Computed values

| Compound | Space group | Theory | Result |
|---|---|---|---|
| Fe2VSn | Fm-3m | r²SCAN | heat capacity at constant pressure (T = 300 K) 96.4 J/(mol K); specific heat capacity at room temperature 0.342 J g⁻¹ K⁻¹; electronic contribution to the heat capacity 1.6 J/(mol K) |
| Sc6Al2O | Fm-3m | r²SCAN | heat capacity at constant pressure (T = 300 K) 213.3 J/(mol K); specific heat capacity at room temperature 0.628 J g⁻¹ K⁻¹; electronic contribution to the heat capacity 5.4 J/(mol K) |
| Sc5Ge3 | P63/mcm | r²SCAN | heat capacity at constant pressure (T = 300 K) 192.0 J/(mol K); specific heat capacity at room temperature 0.434 J g⁻¹ K⁻¹; electronic contribution to the heat capacity 3.2 J/(mol K) |
| tetragonal Cr$_{2}$BaAs$_{2}$ | I4/mmm | r²SCAN | heat capacity at constant pressure (T = 300 K) 123.0 J/(mol K); specific heat capacity at room temperature 0.314 J g⁻¹ K⁻¹; electronic contribution to the heat capacity 2.0 J/(mol K) |
| tetragonal AgPd$_{5}$P | P4/mmm | r²SCAN | heat capacity at constant pressure (T = 300 K) 172.9 J/(mol K); specific heat capacity at room temperature 0.258 J g⁻¹ K⁻¹; electronic contribution to the heat capacity 2.1 J/(mol K) |
| Zr2Cu | I4/mmm | r²SCAN | heat capacity at constant pressure (T = 300 K) 74.1 J/(mol K); specific heat capacity at room temperature 0.301 J g⁻¹ K⁻¹; electronic contribution to the heat capacity 1.2 J/(mol K) |
| tetragonal Ti$_{2}$CN | P4/mmm | r²SCAN | heat capacity at constant pressure (T = 300 K) 72.8 J/(mol K); specific heat capacity at room temperature 0.598 J g⁻¹ K⁻¹; electronic contribution to the heat capacity 0.8 J/(mol K) |
| stannite Cu2HgSnSe4 | I-42m | r²SCAN | heat capacity at constant pressure (T = 300 K) 194.4 J/(mol K); specific heat capacity at room temperature 0.255 J g⁻¹ K⁻¹ |